formula  functional  remark  work of separation [J/m²]  interfacial work of adhesion (bounded above by 2γ of the metal) [J/m²]  wetting angle θ [°]
Sn-ended orthorhombic perovskite-structured CaSnO3(010)–Ir(111) interface  r²SCAN+rVV10  this method failed a lab check: a work of adhesion's change between two substrates  2.24  2.24  103